First-principles data

Q: What does DFT (r2SCAN) give for GaHf4P (space group P4/mcc, #124)?
A: The ħω_p (intraband, unscreened) is 3.36 eV, the smallest principal Drude plasma energy ħω_p is 2.51 eV, the lowest plasmon energy is 18.67 eV, the solar absorptance α_s (opaque) is 45 %, the light transmittance τ_v of a 10 nm layer is 25 % and the spectral extent of optical hyperbolicity is 0.00 eV.

Q: What does hybrid DFT (HSE06) give for InMnLiF6 (space group P42nm, #102)?
A: The largest absolute integrated magnetization in any Mn atomic sphere is 4.27 Bohr magnetons.

Q: What does hybrid DFT (HSE06) give for Sr2ZnRhO6 (space group P21/c)?
A: The theoretical lowest direct bandgap is 1.21 eV.

Task: estimate the r²SCAN+rVV10 result for Tl3Cu2SnBr9 (space group P-3m1).
Answer: Fermi-level density of states g(E_F) in the presence of SOC 0.28 per eV per atom

Task: estimate the DFT (r2SCAN) result for CuEuAs (space group P63/mmc, #194).
Answer: √⟨u²⟩ per Cartesian component for Eu at 298 K 0.089 Å, √⟨u²⟩ per Cartesian component for Cu at 298 K 0.096 Å and √⟨u²⟩ per Cartesian component for As at 298 K 0.086 Å

Task: estimate the r²SCAN+U result for Cs2Mn(SeO4)2·6H2O Tutton's salt.
Answer: G-modulus 8.0 GPa, Young's modulus 21.5 GPa, lateral contraction ratio ν 0.35, mass density 3.03 g/cc, bulk modulus (K) 23.0 GPa and Ranganathan–Ostoja-Starzewski anisotropy index 0.87
In the lab, it shows a density of 3.008 g/cm³ (single crystal, 293 K).

Q: What does DFT (r2SCAN) give for Ru4La2Ge3P (space group P4mm, #99)?
A: The elastic modulus c11 is 243 GPa, the elastic modulus c12 is 106 GPa, the elastic modulus c13 is 74.4 GPa, the elastic modulus c33 is 159 GPa, the elastic modulus c44 is 71.5 GPa and the elastic modulus c66 is 105 GPa.

Q: What does r²SCAN+U give for YCeK2O4 (space group P2/m, #10)?
A: The Y–O nearest-neighbor distance is 2.31 Å, the Ce–O nearest-neighbor distance is 2.40 Å and the K–O nearest-neighbor distance is 2.78 Å.

Task: estimate the DFT (r2SCAN) result for Bi2BaF8 (space group C2/m, #12).
Answer: r2SCAN E_g w/o SOC 4.87 eV

Q: What does SevenNet-l3i5 (machine-learned potential) give for AgPtZn2 (space group P4/mmm, #123)?
A: The atomic volume is 15.3 Å^3/atom.

Q: What does r²SCAN+rVV10 give for Mn2BaTe5 (space group P4/nmm, #129)?
A: The mass density is 5.35 g/cc, the energy relative to the most stable decomposition products is 147 meV per atom, the crystal binding energy relative to isolated atoms is 3.40 eV/atom and the DOS at the Fermi level is 0.16 per eV per atom.

Q: What does hybrid DFT (HSE06) give for stannite Cu2HgGeTe4 (space group I-42m)?
A: The theoretical lowest direct band-gap energy E_dir is 0.433 eV and the hole effective mass m_h* harmonically averaged over directions is 0.115 m_0.